orthorhombic NiPd$_{2}$ (space group Immm) / r2SCAN / Ni 3d PDOS per atom integrated over occupied states: 8.7 / occupied Ni 3d band centre relative to E$_{F}$: -2.02 eV / Pd 4d PDOS per atom integrated over occupied states: 9.3 / occupied Pd 4d band centre relative to E$_{F}$: -2.95 eV
orthorhombic CrPN$_{3}$ (space group Amm2) / r2SCAN / Cr 3d PDOS per atom integrated over occupied states: 4.3 / occupied Cr 3d band centre relative to E$_{F}$: -3.35 eV / P 3p PDOS per atom integrated over occupied states: 1.3 / occupied P 3p band centre relative to E$_{F}$: -7.28 eV / N 2p PDOS per atom integrated over occupied states: 4.2 / occupied N 2p band centre relative to E$_{F}$: -4.76 eV
tetragonal Zr$_{3}$Cu$_{2}$ (space group I4/mmm) / r2SCAN / Zr 4d PDOS per atom integrated over occupied states: 3.2 / occupied Zr 4d band centre relative to E$_{F}$: -1.61 eV / Cu 3d PDOS per atom integrated over occupied states: 9.7 / occupied Cu 3d band centre relative to E$_{F}$: -3.46 eV
triclinic Rb$_{2}$KWCl$_{8}$ (space group P-1) / r2SCAN+U+rVV10 / Rb 4p PDOS per atom integrated over occupied states: 6.0 / band center ε_4p − E$_{VBM}$ of occupied Rb states: -8.94 eV / K 3p PDOS per atom integrated over occupied states: 6.0 / band center ε_3p − E$_{VBM}$ of occupied K states: -11.95 eV / W 5d PDOS per atom integrated over occupied states: 4.1 / Cl 3p PDOS per atom integrated over occupied states: 5.5
Ca2Ag4In3 (space group P-3m1) / r2SCAN / Ag 4d PDOS per atom integrated over occupied states: 9.8 / occupied Ag 4d band centre relative to E$_{F}$: -5.09 eV / In 5s PDOS per atom integrated over occupied states: 1.4 / occupied In 5s band centre relative to E$_{F}$: -5.53 eV / In 5p PDOS per atom integrated over occupied states: 2.7 / occupied In 5p band centre relative to E$_{F}$: -2.49 eV
Gd3BiO4Br4 (space group Amm2) / r2SCAN+rVV10 / Bi 6p PDOS per atom integrated over occupied states: 1.4 / band center ε_6p − E$_{VBM}$ of occupied Bi states: -3.41 eV / O 2p PDOS per atom integrated over occupied states: 4.9 / band center ε_2p − E$_{VBM}$ of occupied O states: -2.32 eV / Br 4p PDOS per atom integrated over occupied states: 5.4 / band center ε_4p − E$_{VBM}$ of occupied Br states: -1.54 eV
monoclinic WNi$_{5}$Rh$_{2}$ (space group C2/m) / r2SCAN / W 5d PDOS per atom integrated over occupied states: 4.9 / occupied W 5d band centre relative to E$_{F}$: -3.60 eV / Ni 3d PDOS per atom integrated over occupied states: 8.8 / occupied Ni 3d band centre relative to E$_{F}$: -2.09 eV / Rh 4d PDOS per atom integrated over occupied states: 8.3 / occupied Rh 4d band centre relative to E$_{F}$: -3.24 eV
Mg2ZnO3 (space group P-3m1) / r2SCAN / Zn 3d PDOS per atom integrated over occupied states: 9.9 / band center ε_3d − E$_{VBM}$ of occupied Zn states: -4.31 eV / O 2p PDOS per atom integrated over occupied states: 5.5 / band center ε_2p − E$_{VBM}$ of occupied O states: -2.30 eV
Mg2Co3MnS8 (space group R-3m) / r2SCAN / Co 3d PDOS per atom integrated over occupied states: 7.6 / occupied Co 3d band centre relative to E$_{F}$: -2.53 eV / Mn 3d PDOS per atom integrated over occupied states: 5.2 / occupied Mn 3d band centre relative to E$_{F}$: -3.80 eV / S 3p PDOS per atom integrated over occupied states: 4.8 / occupied S 3p band centre relative to E$_{F}$: -4.18 eV
monoclinic Y$_{4}$IrInGe$_{4}$ (space group C2/m) / r2SCAN / Y 4d PDOS per atom integrated over occupied states: 2.1 / occupied Y 4d band centre relative to E$_{F}$: -2.53 eV / Ir 5d PDOS per atom integrated over occupied states: 8.1 / occupied Ir 5d band centre relative to E$_{F}$: -3.13 eV / In 5s PDOS per atom integrated over occupied states: 1.1 / occupied In 5s band centre relative to E$_{F}$: -6.17 eV
monoclinic Cs$_{2}$Ce$_{2}$PuS$_{6}$ (space group C2/m) / r2SCAN+rVV10 / Cs 5p PDOS per atom integrated over occupied states: 6.0 / occupied Cs 5p band centre relative to E$_{F}$: -8.85 eV / Ce 5d PDOS per atom integrated over occupied states: 1.9 / Ce 4f PDOS per atom integrated over occupied states: 1.1 / occupied Ce 4f band centre relative to E$_{F}$: -0.78 eV / Pu 6d PDOS per atom integrated over occupied states: 2.0
cubic CsSnI$_{3}$ / r2SCAN+rVV10 / Cs 5p PDOS per atom integrated over occupied states: 6.0 / band center ε_5p − E$_{VBM}$ of occupied Cs states: -9.68 eV / Sn 5s PDOS per atom integrated over occupied states: 1.9 / band center ε_5s − E$_{VBM}$ of occupied Sn states: -6.81 eV / Sn 5p PDOS per atom integrated over occupied states: 1.8 / I 5p PDOS per atom integrated over occupied states: 5.4
triclinic CuZn$_{2}$(AsO$_{4}$)$_{2}$ (space group P-1) / r2SCAN / Cu 3d PDOS per atom integrated over occupied states: 9.2 / band center ε_3d − E$_{VBM}$ of occupied Cu states: -1.87 eV / Zn 3d PDOS per atom integrated over occupied states: 9.9 / band center ε_3d − E$_{VBM}$ of occupied Zn states: -4.24 eV / As 4s PDOS per atom integrated over occupied states: 0.5 / band center ε_4s − E$_{VBM}$ of occupied As states: -9.14 eV
ZrZn11 (space group I41/amd) / r2SCAN / Zr 4d PDOS per atom integrated over occupied states: 3.8 / occupied Zr 4d band centre relative to E$_{F}$: -2.01 eV / Zn 3d PDOS per atom integrated over occupied states: 10 / occupied Zn 3d band centre relative to E$_{F}$: -8.21 eV
Gd2Nb3Ge4 (space group Pnma) / r2SCAN / Gd 5d PDOS per atom integrated over occupied states: 2.3 / occupied Gd 5d band centre relative to E$_{F}$: -2.41 eV / Gd 4f PDOS per atom integrated over occupied states: 7.0 / occupied Gd 4f band centre relative to E$_{F}$: -4.84 eV / Nb 4d PDOS per atom integrated over occupied states: 4.3 / occupied Nb 4d band centre relative to E$_{F}$: -1.98 eV
orthorhombic LaPdSn$_{3}$ (space group Cmmm) / r2SCAN / Sn 5s PDOS per atom integrated over occupied states: 1.4 / occupied Sn 5s band centre relative to E$_{F}$: -7.69 eV / Sn 5p PDOS per atom integrated over occupied states: 2.6 / occupied Sn 5p band centre relative to E$_{F}$: -2.96 eV
hexagonal CsCrF$_{4}$ (space group P-62m) / r2SCAN+U / Cs 5p PDOS per atom integrated over occupied states: 6.0 / band center ε_5p − E$_{VBM}$ of occupied Cs states: -6.10 eV / Cr 3d PDOS per atom integrated over occupied states: 3.9 / band center ε_3d − E$_{VBM}$ of occupied Cr states: -2.14 eV / F 2p PDOS per atom integrated over occupied states: 5.7 / band center ε_2p − E$_{VBM}$ of occupied F states: -3.55 eV
hexagonal YbRh$_{6}$As$_{4}$ (space group P-6m2) / r2SCAN / Yb 5d PDOS per atom integrated over occupied states: 2.0 / Yb 4f PDOS per atom integrated over occupied states: 13.7 / occupied Yb 4f band centre relative to E$_{F}$: -0.31 eV / Rh 4d PDOS per atom integrated over occupied states: 8.2 / occupied Rh 4d band centre relative to E$_{F}$: -2.94 eV / As 4s PDOS per atom integrated over occupied states: 1.5
orthorhombic C$_{4}$H$_{5}$N$_{3}$O$_{5}$ (space group Cmc2$_{1}$) / r2SCAN+rVV10 / N 2p PDOS per atom integrated over occupied states: 3.5 / band center ε_2p − E$_{VBM}$ of occupied N states: -5.43 eV
Gd2PCl2 (space group P-3m1) / r2SCAN+rVV10 / Gd 5d PDOS per atom integrated over occupied states: 1.9 / occupied Gd 5d band centre relative to E$_{F}$: -3.72 eV / Gd 4f PDOS per atom integrated over occupied states: 7.1 / occupied Gd 4f band centre relative to E$_{F}$: -5.92 eV / P 3p PDOS per atom integrated over occupied states: 3.8 / occupied P 3p band centre relative to E$_{F}$: -3.24 eV
CuMgTi(PO4)3 (space group R3c) / r2SCAN / Cu 3d PDOS per atom integrated over occupied states: 8.8 / band center ε_3d − E$_{VBM}$ of occupied Cu states: -3.59 eV / Ti 3d PDOS per atom integrated over occupied states: 1.9 / band center ε_3d − E$_{VBM}$ of occupied Ti states: -4.21 eV / P 3p PDOS per atom integrated over occupied states: 1.0 / band center ε_3p − E$_{VBM}$ of occupied P states: -5.31 eV
tetragonal Sr$_{2}$AgAu$_{3}$As$_{4}$ (space group P-4m2) / r2SCAN / As 4p PDOS per atom integrated over occupied states: 4.0 / occupied As 4p band centre relative to E$_{F}$: -3.46 eV
monoclinic Sr$_{2}$Zn$_{2}$In (space group C2/c) / r2SCAN / Zn 3d PDOS per atom integrated over occupied states: 10 / occupied Zn 3d band centre relative to E$_{F}$: -7.33 eV / In 5s PDOS per atom integrated over occupied states: 1.6 / occupied In 5s band centre relative to E$_{F}$: -5.31 eV / In 5p PDOS per atom integrated over occupied states: 3.6 / occupied In 5p band centre relative to E$_{F}$: -1.62 eV
hexagonal Ca$_{2}$CuZn$_{2}$As$_{3}$ (space group P6$_{3}$/mmc) / r2SCAN / As 4p PDOS per atom integrated over occupied states: 4.8 / band center ε_4p − E$_{VBM}$ of occupied As states: -3.38 eV
PbB2Cl8 (space group C2/c) / r2SCAN+rVV10 / Pb 6s PDOS per atom integrated over occupied states: 2.0 / band center ε_6s − E$_{VBM}$ of occupied Pb states: -6.01 eV / Pb 6p PDOS per atom integrated over occupied states: 1.2 / B 2p PDOS per atom integrated over occupied states: 2.1 / Cl 3p PDOS per atom integrated over occupied states: 5.2 / band center ε_3p − E$_{VBM}$ of occupied Cl states: -1.95 eV
orthorhombic MgNiFeO(PO$_{4}$)$_{2}$ (space group Pnma) / r2SCAN+U / O 2p PDOS per atom integrated over occupied states: 5.1 / band center ε_2p − E$_{VBM}$ of occupied O states: -3.31 eV
trigonal NbV$_{3}$Sn$_{2}$C$_{2}$ (space group P3m1) / r2SCAN / Sn 5p PDOS per atom integrated over occupied states: 2.8 / occupied Sn 5p band centre relative to E$_{F}$: -3.89 eV / C 2p PDOS per atom integrated over occupied states: 3.3 / occupied C 2p band centre relative to E$_{F}$: -4.56 eV
C10H8Br4Cu2S8 (space group P21/c) / r2SCAN+rVV10 / Cu 3d PDOS per atom integrated over occupied states: 9.7 / occupied Cu 3d band centre relative to E$_{F}$: -1.39 eV / C 2p PDOS per atom integrated over occupied states: 3.0 / H 1s PDOS per atom integrated over occupied states: 0.6 / occupied H 1s band centre relative to E$_{F}$: -6.31 eV / S 3p PDOS per atom integrated over occupied states: 3.8
monoclinic Cs$_{2}$Cd$_{2}$SnTe$_{4}$ (space group C2/m) / r2SCAN+rVV10 / Cs 5p PDOS per atom integrated over occupied states: 6.0 / band center ε_5p − E$_{VBM}$ of occupied Cs states: -9.07 eV / Cd 4d PDOS per atom integrated over occupied states: 10 / band center ε_4d − E$_{VBM}$ of occupied Cd states: -8.91 eV / Sn 5s PDOS per atom integrated over occupied states: 2.0 / band center ε_5s − E$_{VBM}$ of occupied Sn states: -5.60 eV
hexagonal YRhGe (space group P-62m) / r2SCAN / Y 4d PDOS per atom integrated over occupied states: 2.1 / occupied Y 4d band centre relative to E$_{F}$: -2.47 eV / Rh 4d PDOS per atom integrated over occupied states: 8.3 / occupied Rh 4d band centre relative to E$_{F}$: -2.44 eV / Ge 4s PDOS per atom integrated over occupied states: 1.3 / occupied Ge 4s band centre relative to E$_{F}$: -8.92 eV
Mg2Au4Sn (space group C2/m) / r2SCAN / Au 5d PDOS per atom integrated over occupied states: 9.8 / occupied Au 5d band centre relative to E$_{F}$: -4.99 eV / Sn 5s PDOS per atom integrated over occupied states: 1.7 / occupied Sn 5s band centre relative to E$_{F}$: -7.63 eV / Sn 5p PDOS per atom integrated over occupied states: 3.3 / occupied Sn 5p band centre relative to E$_{F}$: -3.98 eV
C24H20I8N2 (space group P-1) / r2SCAN+rVV10 / I 5p PDOS per atom integrated over occupied states: 5.1 / band center ε_5p − E$_{VBM}$ of occupied I states: -1.40 eV